Computed values

amorphous (In2O3)0.481(SnO2)0.4(MgO)0.119; r2SCAN+rVV10 (remark: a learned potential made the glass); density: 6.473 g/cm³; Young's modulus: 106 GPa; mean coordination of the cations: 5.55; mean bond length: 2.119 Å; formation energy: -1.84 eV/atom
Pd5In [C2/m], at the lattice parameters of Pd5Ag; GGA-PBEsol; density of states within about 0.2 eV of the Fermi level: 0.854 states/eV per atom
TiRhCu2 [I4/mmm]; r2SCAN+rVV10; energy of formation: -0.41 eV/atom
SrHf2F11 [Ibam]; HSE; sizes of the largest moments within atomic spheres (F): 0.17 μB
BaMgTe2O7 [Ama2]; r²SCAN; mean Bader basin volume (Ba): 24.0 Å³; mean Bader basin volume (Mg): 5.0 Å³; mean Bader basin volume (Te): 13.0 Å³; mean Bader basin volume (O): 14.4 Å³
CoNi2Pt9 [P4/mmm]; r²SCAN; electrons per atom (filled shells, Co 3d): 7.5; band centre from the Fermi level (filled shells, Co 3d): -2.81 eV; electrons per atom (filled shells, Ni 3d): 8.7; band centre from the Fermi level (filled shells, Ni 3d): -2.04 eV; electrons per atom (filled shells, Pt 5d): 9.0; band centre from the Fermi level (filled shells, Pt 5d): -3.65 eV
Rb2AgPu3O12 [R-3m]; r2SCAN+U; energy of formation: -2.10 eV/atom
TlK4CuO2S [P4/mmm]; DFT-LDA (remark: doubtful); hole mass (harmonic mean over directions): 3.227 m_e